First-principles data

DFT (r2SCAN) gives Ba2AuIn5 (Cmcm, No. 63) a barium 5p occupation number per atom of 5.9, a mean energy of the filled barium 5p states measured from the Fermi level of -14.09 eV, a gold 5d occupation number per atom of 9.7, a mean energy of the filled gold 5d states measured from the Fermi level of -4.51 eV, an indium 5s occupation number per atom of 1.3 and a mean energy of the filled indium 5s states measured from the Fermi level of -5.46 eV.
DFT (r2SCAN) predicts that NbCrPd14 (P4/mmm, No. 123) has a niobium 4d occupation number per atom of 3.8, a mean energy of the filled niobium 4d states measured from the Fermi level of -3.36 eV, a chromium 3d occupation number per atom of 4.8, a mean energy of the filled chromium 3d states measured from the Fermi level of -1.79 eV, a palladium 4d occupation number per atom of 9.3 and a mean energy of the filled palladium 4d states measured from the Fermi level of -2.71 eV.
r2SCAN+rVV10 predicts that TlBaPSe4 (P21/m, No. 11) has a thallium 6s occupation number per atom of 1.9, a Tl 6s-band center vs. VBM (occupied states) of -4.19 eV, a thallium 6p occupation number per atom of 1.0, a barium 5p occupation number per atom of 6.0, a Ba 5p-band center vs. VBM (occupied states) of -12.35 eV and a phosphorus 3p occupation number per atom of 3.0.
DFT (r2SCAN) predicts that CoNi4Ga5 (P4/mmm, No. 123) has a cobalt 3d occupation number per atom of 8.0, a mean energy of the filled cobalt 3d states measured from the Fermi level of -1.85 eV, a nickel 3d occupation number per atom of 8.9, a mean energy of the filled nickel 3d states measured from the Fermi level of -2.21 eV, a gallium 4s occupation number per atom of 1.1 and a mean energy of the filled gallium 4s states measured from the Fermi level of -7.88 eV.
DFT (r2SCAN) predicts that Au4InSi (P-1, No. 2) has a silicon 3p occupation number per atom of 3.0 and a mean energy of the filled silicon 3p states measured from the Fermi level of -4.23 eV.
DFT (r2SCAN) predicts that Y6RuSn2 (P-62m) has an yttrium 4d occupation number per atom of 2.0, a mean energy of the filled yttrium 4d states measured from the Fermi level of -1.55 eV, a ruthenium 4d occupation number per atom of 7.5, a mean energy of the filled ruthenium 4d states measured from the Fermi level of -1.92 eV, a tin 5s occupation number per atom of 1.3 and a mean energy of the filled tin 5s states measured from the Fermi level of -7.42 eV.
DFT (r2SCAN) predicts that KNd(SO4)2·H2O (P21/c, No. 14) has a sulfur 3p occupation number per atom of 1.2, a S 3p-band center vs. VBM (occupied states) of -5.90 eV, an oxygen 2p occupation number per atom of 4.9 and an O 2p-band center vs. VBM (occupied states) of -2.72 eV.
DFT (r2SCAN) predicts that Ti2V4Fe3C3 (C2/c, No. 15) has a carbon 2p occupation number per atom of 3.3 and a mean energy of the filled carbon 2p states measured from the Fermi level of -4.31 eV.
DFT (r2SCAN) predicts that Gd2PdSi3 (P6/mmm, No. 191) has a gadolinium 5d occupation number per atom of 2.2, a mean energy of the filled gadolinium 5d states measured from the Fermi level of -2.67 eV, a gadolinium 4f occupation number per atom of 7.0, a mean energy of the filled gadolinium 4f states measured from the Fermi level of -5.45 eV, a palladium 4d occupation number per atom of 9.2 and a mean energy of the filled palladium 4d states measured from the Fermi level of -4.05 eV.
DFT (r2SCAN) predicts that Y2ScAgN (P4/mmm, No. 123) has a nitrogen 2p occupation number per atom of 4.2 and a mean energy of the filled nitrogen 2p states measured from the Fermi level of -4.08 eV.
DFT (r2SCAN) predicts that NiGaSb (F-43m, No. 216) has a nickel 3d occupation number per atom of 8.9, a mean energy of the filled nickel 3d states measured from the Fermi level of -2.48 eV, a gallium 4s occupation number per atom of 1.3, a mean energy of the filled gallium 4s states measured from the Fermi level of -6.68 eV, a gallium 4p occupation number per atom of 2.1 and an antimony 5s occupation number per atom of 1.5.
DFT (r2SCAN) gives Y3Cu4Zn4 (Immm) an yttrium 4d occupation number per atom of 2.4, a mean energy of the filled yttrium 4d states measured from the Fermi level of -2.24 eV, a copper 3d occupation number per atom of 9.7, a mean energy of the filled copper 3d states measured from the Fermi level of -3.35 eV, a zinc 3d occupation number per atom of 10 and a mean energy of the filled zinc 3d states measured from the Fermi level of -7.43 eV.
r2SCAN+rVV10 gives Ba2TiSe3S (Immm, No. 71) a barium 5p occupation number per atom of 6.0, a mean energy of the filled barium 5p states measured from the Fermi level of -12.49 eV, a titanium 3d occupation number per atom of 2.7, a mean energy of the filled titanium 3d states measured from the Fermi level of -2.95 eV, a selenium 4p occupation number per atom of 5.1 and a mean energy of the filled selenium 4p states measured from the Fermi level of -1.87 eV.
r2SCAN+rVV10 predicts that o-SiP2 (Pnma, No. 62) has a silicon 3p occupation number per atom of 2.5, a phosphorus 3p occupation number per atom of 3.5 and a P 3p-band center vs. VBM (occupied states) of -3.25 eV.
DFT (r2SCAN) gives FeRhIr3B3 (Pmmm, No. 47) a boron 2p occupation number per atom of 2.4 and a mean energy of the filled boron 2p states measured from the Fermi level of -5.34 eV.
r2SCAN+U predicts that HgCrPuO6 (C2/c, No. 15) has a mercury 5d occupation number per atom of 9.7, a Hg 5d-band center vs. VBM (occupied states) of -5.83 eV, a chromium 3d occupation number per atom of 4.0, a Cr 3d-band center vs. VBM (occupied states) of -2.69 eV, a plutonium 6d occupation number per atom of 1.6 and a Pu 6d-band center vs. VBM (occupied states) of -4.72 eV.
DFT (r2SCAN) gives LiScNiPb (F-43m, No. 216) a scandium 3d occupation number per atom of 2.0, a Sc 3d-band center vs. VBM (occupied states) of -1.84 eV, a nickel 3d occupation number per atom of 8.9, a Ni 3d-band center vs. VBM (occupied states) of -1.86 eV, a lead 6s occupation number per atom of 1.5 and a Pb 6s-band center vs. VBM (occupied states) of -9.62 eV.
r2SCAN+rVV10 predicts that KAu3SeS (P3m1, No. 156) has a sulfur 3p occupation number per atom of 4.7 and a S 3p-band center vs. VBM (occupied states) of -3.84 eV.
DFT (r2SCAN) predicts that Ti4N3 (I4/mmm, No. 139) has a titanium 3d occupation number per atom of 2.6, a mean energy of the filled titanium 3d states measured from the Fermi level of -2.93 eV, a nitrogen 2p occupation number per atom of 4.2 and a mean energy of the filled nitrogen 2p states measured from the Fermi level of -5.40 eV.
DFT (r2SCAN) predicts that MgAgAl (Imma) has a silver 4d occupation number per atom of 9.8, a mean energy of the filled silver 4d states measured from the Fermi level of -6.06 eV, an aluminum 3p occupation number per atom of 3.1 and a mean energy of the filled aluminum 3p states measured from the Fermi level of -3.56 eV.
DFT (r2SCAN) predicts that Ag4Ga2Al3 (P3m1) has an aluminum 3p occupation number per atom of 2.2 and a mean energy of the filled aluminum 3p states measured from the Fermi level of -4.32 eV.
r2SCAN+rVV10 gives C2H10Li2N2O8S2 (C2/c) a carbon 2p occupation number per atom of 2.9, a C 2p-band center vs. VBM (occupied states) of -4.71 eV, an oxygen 2p occupation number per atom of 5.0, an O 2p-band center vs. VBM (occupied states) of -2.50 eV, a nitrogen 2p occupation number per atom of 3.9 and a N 2p-band center vs. VBM (occupied states) of -6.75 eV.
r2SCAN+rVV10 predicts that K3NdTm2S6 (C2/m, No. 12) has a potassium 3p occupation number per atom of 6.0, a K 3p-band center vs. VBM (occupied states) of -12.74 eV, a neodymium 5d occupation number per atom of 1.8, a thulium 5d occupation number per atom of 1.8, a sulfur 3p occupation number per atom of 4.9 and a S 3p-band center vs. VBM (occupied states) of -1.45 eV.
DFT (r2SCAN) gives LaCo2Ga2 (I4/mmm, No. 139) a gallium 4s occupation number per atom of 1.2, a mean energy of the filled gallium 4s states measured from the Fermi level of -6.71 eV, a gallium 4p occupation number per atom of 2.4 and a mean energy of the filled gallium 4p states measured from the Fermi level of -2.55 eV.